Simulation summary

According to r2SCAN, tetragonal As2KMgMn (space group I-4m2, no. 119) has a volume of the conventional unit cell of 249.1 Å³, a number of formula units Z of 2 and a volume per atom of 24.91 Å³.
At the HSE06 level, orthorhombic AlPt2 (space group Pnma, no. 62) shows a unit cell volume (12 atoms) of 174.2 Å³ and a volume per atom of 14.51 Å³.